DFT results

## Fe4Co8Al3P in R-3m
r²SCAN results
cell volume V (hexagonal axes): 540.0 Å³
number of formula units Z: 3

## Mo2Nb2CN2 in Imm2
r²SCAN results
unit cell volume: 162.1 Å³
number of atoms in the cell: 14
volume per atom: 11.58 Å³

## Sc4K3CsTe8 in Imm2
PET-OMat-S (machine-learned potential) results
conventional cell volume (32 atoms): 1089 Å³
volume per atom: 34.04 Å³

## Pb2SrBaO6 in P4mm
GGA-PBEsol results
volume of the unit cell: 155.4 Å³
number of formula units Z: 1

## AlNaTe2 in Pna21
HSE results
conventional cell volume (16 atoms): 554.6 Å³

## magnesium iodate in P3
HSE06+D3 results
unit cell volume: 123.8 Å³
number of atoms in the cell: 9
volume per atom: 13.75 Å³

## Sn3Pb2O8 in C2/m
r²SCAN-L results
conventional cell volume (Z = 2): 409.0 Å³

## W4TaC5 in P-6m2
GGA-PBE results
cell volume: 106.1 Å³
number of formula units Z: 1

## Ni2PdFeMn2 in P3m1
SOGGA results
volume of the unit cell (Z = 1): 72.20 Å³

## yttrium tritelluride in Cmcm
revPBE+D3 results
unit cell volume (16 atoms): 451.0 Å³

## Ag5Ni2La4 in P2/m
r²SCAN results
unit cell volume (Z = 1): 262.2 Å³

## Li2TaAl5 in P4/mmm
r²SCAN results
cell volume V: 128.1 Å³
number of formula units Z: 1